Calculated properties

r2SCAN gives rhombohedral Ag₃RhCl₆ (silver rhodium chloride) [R-3] an E_f of -0.72 eV/atom. r2SCAN gives VW8P [Imm2] (no spin) an E_f of -0.15 eV/atom. r2SCAN predicts that trigonal V₄Be₂C₅ (vanadium beryllium carbide) [P-3m1] has an E_f of -0.45 eV/atom. PBEsol gives perovskite-type LaRh₃B an E_f of -0.68 eV/atom. HSE06 gives Mg3TeO6 [R-3] an E_f of -2.18 eV/atom. r²SCAN+rVV10 gives rhombohedral NaLi₂Zn₃P₃ (sodium lithium zinc phosphide) [R3m] (NM calculation) an E_f of -0.51 eV/atom. r2SCAN predicts that tetragonal GdCr₂Ge₂ (gadolinium chromium germanide) [I4/mmm] has an E_f of -0.50 eV/atom. rev-vdW-DF2 gives monoclinic TaI₂ClF₆ [Cc] an E_f of -2.21 eV/atom.